| Formula | Symmetry | System | Functional | Remark | Result | experimental value |
|---|---|---|---|---|---|---|
| C$_{10}$H$_{16}$O$_4$S$_2$ | P$\bar{1}$, No. 2 | - | r²SCAN+rVV10 | - | V$_{zz}$ at the S nucleus -27.4 ×10²¹ V/m²; asymmetry parameter of the electric field gradient at S 0.63; absolute value of eQV_zz/h at the sulfur nucleus 46.0 MHz; highest nuclear quadrupole resonance frequency of sulfur 24.5 MHz | - |
| cubic cadmium(II) sulfide | F$\bar{4}$3m, No. 216 | Ta$_{i}$ | DD-RSH-CAM | further charges may be stable | zero-phonon transition energy for electron capture by the q = +4 defect 1.41 eV; Franck–Condon shift for electron capture at charge +4 0.42 eV; ⟨ħω⟩ (e⁻ capture, initial q = +4) 35 meV; lower bound on the electron–phonon coupling strength (Huang–Rhys S) for electron capture at defect charge +4 12.1; classical electron capture barrier for charge state +4 0.58 eV; PL peak position for radiative electron capture by the +4 charge state 0.99 eV | - |
| glassy O$_{0.6364}$La$_{0.1818}$Si$_{0.1818}$ | - | C$_{O}$, site-to-site average | HSE06 | this method failed its lab check; a learned potential made the glass | transition level (2+/−) above E$_v$ 3.00 eV; transition level (2+/−) below E$_c$ 2.83 eV | - |
| junction between In$_{0.9375}$Ga$_{0.0625}$As$_{0.875}$Sb$_{0.125}$ and Hg$_{0.3125}$Cd$_{0.5625}$Mg$_{0.125}$Se, (110) orientation, at the in-plane lattice constant of InP$_{0.5}$Sb$_{0.5}$ | - | - | HSE06 + spin-orbit coupling | a layer has next to no gap; this method failed a lab check: barrier for electrons | conduction-band edge of Hg$_{0.3125}$Cd$_{0.5625}$Mg$_{0.125}$Se above that of In$_{0.9375}$Ga$_{0.0625}$As$_{0.875}$Sb$_{0.125}$ 0.166 eV | - |
| HfMnAu4 | C2/m | +3% shear strain between [010] and [100] | r2SCAN | - | lowest ω$_{opt}$(Γ) (< 0 if imaginary) 64.99 cm⁻¹ | - |
| In$_2$BaTe$_4$ | Cccm, No. 66 | - | r²SCAN + spin-orbit coupling | The undoped crystal's own electrons and holes change the coefficient by 10 μV/K or more up to 10¹⁸ per cm³ at 900 K, and the second set's often at heavier doping and lower temperature too. Those values hang on the gap, and on giving electrons and holes the same relaxation time. r2SCAN usually makes a gap too narrow. HSE06 gives these bands a gap of 1.40 eV | n$_i$ at 600 K 1.3e+15 cm⁻³; n$_i$ at 900 K 8.5e+16 cm⁻³ | - |
| SrCaF4 | I41/amd | - | r2SCAN | - | ω$_{max}$ 431 cm⁻¹; maximum ω$_{LO}$(Γ) 431 cm⁻¹; average phonon frequency 235 cm⁻¹; first-moment Debye temperature 452 K; largest phonon DOS gap 0 cm⁻¹; phonon zero-point energy E$_{ZP}$ 43.8 meV atom⁻¹ | Ca0.5Sr0.5F2 (alloy, Fm-3m): Debye temperature = 346 K (diffraction, X-ray Debye-Waller factor) |
| Ga$_2$IrLa$_2$ | C2/m, No. 12 | - | r2SCAN | - | gallium 4s occupation number per atom 1.2; mean energy of the filled gallium 4s states measured from the Fermi level -6.27 eV; gallium 4p occupation number per atom 2.0; mean energy of the filled gallium 4p states measured from the Fermi level -2.18 eV | - |
| InSc$_3$S$_6$ | I4$_1$/amd, No. 141 | - | G0W0@r²SCAN | - | calculated electronic energy gap E$_g$ in the G0W0 approximation 2.32 eV | - |
| trigonal Cs$_2$PtC$_2$(10$\bar{1}$0) on kesterite-type Cu$_2$ZnSnS$_4$(100) | - | - | r²SCAN+rVV10 | - | shortest nearest-neighbour distance across the interface 3.55 Å | - |
| rhombohedral MgTiO$_3$(0001) deposited on rhombohedral Sb$_2$Te$_3$(0001) | - | - | r²SCAN+rVV10 with HSE06 band edges | - | valence-band edge of MgTiO$_3$ above that of Sb$_2$Te$_3$ -1.42 eV; conduction-band edge of MgTiO$_3$ above that of Sb$_2$Te$_3$ 3.64 eV | - |
| GeAsSe | C2/m, No. 12 | conduction-band electrons | r²SCAN + spin-orbit coupling | The undoped crystal's own electrons and holes change the coefficient by 10 μV/K or more up to 10¹⁸ per cm³ at 600 K and up to 10¹⁹ at 900 K, and the second set's often at heavier doping and lower temperature too. Those values hang on the gap, and on giving electrons and holes the same relaxation time. r2SCAN usually makes a gap too narrow. HSE06 gives these bands a gap of 1.06 eV | Seebeck coefficient α for a doping density of 1e+18/cm³ at 300 K -561 μV K⁻¹; Seebeck coefficient α for a doping density of 1e+19/cm³ at 300 K -364 μV K⁻¹; Seebeck coefficient α for a doping density of 1e+20/cm³ at 300 K -176 μV K⁻¹; Seebeck coefficient α for a doping density of 1e+21/cm³ at 300 K -46 μV K⁻¹ | - |